| formula | symmetry | theory | result |
|---|---|---|---|
| ordered HfTe₁.₅S₀.₅ | C2/m, monoclinic | r2SCAN+rVV10 | E_above_hull 24 meV per atom; cohesive energy 5.16 eV/atom; electronic DOS g(EF) 0.08 per eV per atom; bare linear specific-heat coefficient γb 0.57 mJ/(mol K²); mass per unit volume 7.03 g/cm^3; heat of formation with spin-orbit effects included -1.159 eV/atom |
| MgCo₄Ga₁₁ | P2/m, monoclinic | r2SCAN | E_above_hull 8 meV per atom; cohesive energy 3.44 eV/atom; electronic DOS g(EF) 0.31 per eV per atom; bare linear specific-heat coefficient γb 11.7 mJ/(mol K²); mass per unit volume 6.92 g/cm^3 |
| FeCoGe4 | I4/mcm | r2SCAN | E_above_hull 201 meV per atom; cohesive energy 4.03 eV/atom; electronic DOS g(EF) 0.37 per eV per atom; bare linear specific-heat coefficient γb 5.22 mJ/(mol K²); mass per unit volume 7.81 g/cm^3 |
| LaMn6Ge6 | Immm | r2SCAN | E_above_hull 102 meV per atom; cohesive energy 3.83 eV/atom; electronic DOS g(EF) 0.35 per eV per atom; bare linear specific-heat coefficient γb 10.7 mJ/(mol K²); mass per unit volume 6.95 g/cm^3 |